Calculated properties

compound	space group	case	functional	remark	result
PdGeTe3	C2/m	-	r²SCAN+rVV10	-	density of states effective mass for electrons 0.49 m_e; effective density of states in the conduction band at 300 K 8.7e+18 cm^-3; energy of the next conduction band above the lowest one 0.97 eV; mh* 0.85 m_e; valence band DOS mass 1.3 m_e; effective density of states in the valence band at 300 K 3.9e+19 cm^-3
CoMn5O12	C2/m	-	r²SCAN+U+rVV10	-	band gap pressure coefficient -39.3 meV/GPa; calculated band gap volume deformation potential 1.73 eV; logarithmic volume derivative of the magnetic moment 0.12; bulk modulus of elasticity 44.1 GPa
Y6AsP2S3	C2/m	-	r2SCAN	-	elastic stiffness constant C11 202 GPa; elastic stiffness constant C12 32.0 GPa; elastic stiffness constant C13 35.0 GPa; elastic stiffness constant C22 171 GPa; elastic stiffness constant C23 73.9 GPa; elastic stiffness constant C33 163 GPa
HfTa2VC3	R3m	-	r2SCAN	-	ρ 12.27 g/cm3; avg. NN distance rNN 2.171 Å; unit cell dimension a 3.131 Å; c 30.01 Å; mean distance d_avg of the 3 nearest atoms from the Hf site 2.203 Å
Ba4Ta3VO12	Im-3m	-	HSE06	-	calculated single-spin-channel band gap 1.92 eV
YbO2	C2/m	-	r2SCAN	-	shortest O–O bond length 1.48 Å; NN Yb–O separation 2.21 Å
Ce2Ac2O7	Fd-3m	-	r2SCAN	-	energy above the hull (EAH) 0.0 meV per atom; cohesive energy 6.86 eV per atom; ρ 7.60 g/cm3; formation energy with SOC -3.693 eV per atom
C4H14CdCl4N2(001) slab	P2_1/c	outermost layer HCl, subsurface H	r²SCAN+rVV10	-	surface formation energy 0.25 J m⁻²
In3AlP2As2	C2	-	SevenNet-0 (machine-learned potential)	-	lowest optical phonon frequency at Γ (imaginary shown as negative) 69.27 1/cm
SrBi2Ta2O9	I4/mmm	-	a calculation of effective masses (r²SCAN on HSE06's structure, without spin-orbit coupling)	-	electron DOS mass 0.71 m_e; density of states effective mass of holes mdh 5.55 m_e; average effective mass of holes 4.01 m_e; minimum energy separation to the next conduction band for states near the CBM 0.06 eV; minimum directional electron effective mass 0.38 m_e; electron effective mass in the heaviest direction 3.93 m_e
Ca4SnS5(110) slab	I4/mmm	-	r²SCAN+rVV10	-	surface formation energy 0.57 J m⁻²
LaYRh4In2	P-6m2	-	r2SCAN	-	main component Vzz of the EFG tensor at La -7.25 ×10²¹ V/m²; EFG asymmetry parameter η at the La site 0.00; magnitude of the La quadrupole coupling constant 36.1 MHz; highest ν_NQR(La) 7.74 MHz; main component Vzz of the EFG tensor at Y -3.79 ×10²¹ V/m²; EFG asymmetry parameter η at the Y site 0.00
SiO2	C222_1	substitutional B impurity at the Si site	r²SCAN with HSE06 band edges	further charges may be stable	no-phonon line energy for electron trapping by the defect in charge state 0 4.38 eV; Franck–Condon shift for electron capture at charge 0 1.40 eV; mean phonon energy of the q → q − 1 electron-capture transition with q = 0 110 meV; classical barrier for nonradiative electron capture in the 0 charge state 1.59 eV; peak photon energy emitted if electron capture by the 0 charge state is radiative 2.98 eV; emission linewidth at 300 K for electron capture by the 0 charge state 0.94 eV
Hf4BiSbP2	P-6m2	-	r2SCAN	-	Im ε_inter at ħω = 3 eV 15; Im ε_inter at ħω = 5 eV 9.0
SrPdGe	I41md	-	r2SCAN	-	magnitude of the Pd quadrupole coupling constant 158 MHz; highest ν_NQR(Pd) 45.9 MHz; main component Vzz of the EFG tensor at Ge -6.06 ×10²¹ V/m²; EFG asymmetry parameter η at the Ge site 0.36; magnitude of the Ge quadrupole coupling constant 28.7 MHz; highest ν_NQR(Ge) 4.74 MHz
CsRbV2Br8	R-3	-	r²SCAN+U+rVV10	-	energy above the hull (EAH) 88 meV per atom; ρ 3.62 g/cm3
Li2YAsO	P4/mmm	-	r2SCAN	-	yttrium 4d occupation number per atom 1.8; barycentre of the filled part of the Y 4d band referenced to the valence band edge Ev -3.04 eV; arsenic 4s occupation number per atom 1.5; barycentre of the filled part of the As 4s band referenced to the valence band edge Ev -10.00 eV; arsenic 4p occupation number per atom 4.2; barycentre of the filled part of the As 4p band referenced to the valence band edge Ev -1.82 eV
3R-NbSe2	R3m	uniaxially strained by -1.5% along [11-20]	HSE06+D3(BJ)	without LO-TO splitting	highest optical phonon frequency at Γ 308 1/cm
Rh7Ge	Cmmm	-	r2SCAN	-	ρ 11.95 g/cm3; energy relative to competing phases 71 meV per atom; cohesive energy 5.35 eV per atom; D(EF) 1.18 per eV per atom
NbCrN/InAlAs2(001) interface	-	-	r2SCAN	-	interfacial energy per unit area (γ_int) 0.45 J m⁻²
Sr4Ca3Pt2	C2/m	-	r2SCAN	-	Bader partial charge averaged over Sr sites 0.86 e; Bader partial charge averaged over Ca sites 0.56 e; Bader partial charge averaged over Pt sites -2.58 e
MAX-phase Hf2GeC	-	-	r2SCAN	-	Im ε_inter at ħω = 0.5 eV 36; Im ε_inter at ħω = 0.75 eV 22; Im ε_inter at ħω = 1 eV 17; Im ε_inter at ħω = 1.25 eV 17; Im ε_inter at ħω = 1.5 eV 17; Im ε_inter at ħω = 2 eV 20
Ca2PbAlF9	P-1	-	r²SCAN+rVV10	-	effective mass of electrons at an angle of 8° to [1−10] 1.1 m_e; effective mass of electrons at an angle of 8° to [110] 1.3 m_e
IrSiP	Pmn2_1	-0.75% equibiaxial strain in (010)	PET-OMat-S (machine-learned potential)	-	volume 15.3 Å³/atom
BiTeF	P6_3mc	+2% equibiaxial strain in (0001)	SOGGA	-	orientationally averaged electronic relative permittivity εr,∞ 9.465; n_avg (long-wavelength limit, mean over directions) 3.077
MnC4N6	Pnnm	-	r2SCAN	-	ρ 1.82 g/cm3
Sc2GeS	P6_3/mmc	-	r2SCAN	-	formation enthalpy -1.51 eV per atom
Y5In2O2	Imma	-	r2SCAN	-	D(EF) 0.44 per eV per atom
Na2Cu(SeO4)2	P-1	-	r2SCAN	-	average electron effective mass 16.00 m_e
EuPt2Si2	I4/mmm	-	r2SCAN	-	D(EF) 0.67 per eV per atom
Zr2NbPt9	P4/mmm	-	r2SCAN	-	formation enthalpy -0.91 eV per atom
HfAuSi	Cmcm	-	r2SCAN	-	Im ε_inter at ħω = 3 eV 20; Im ε_inter at ħω = 5 eV 11